Crystal, Space group, Method, E_f [eV atom⁻¹], experiment
RbPbTiTaS6, P21/m, r²SCAN, -1.2, -
LaCuOS (lanthanum copper oxysulfide), Cmme, HSE, -2.2, -
Sc4C, P-3m1, r²SCAN, -0.3, -
Co2MoTa3B4, Pmm2, r²SCAN, -0.6, -
VLi2KTe4, I-42m, r2SCAN+rVV10, -0.7, -
Fe3Sr4O10, I4/mmm, r²SCAN, -2.4, -
BaSmCuO5B, P4bm, r2SCAN+U, -2.8, -
CaC2-type lutetium dicarbide, -, LDA, -0.2, "formation enthalpy = -117 kJ/mol, or -0.404 eV/atom (298 K)"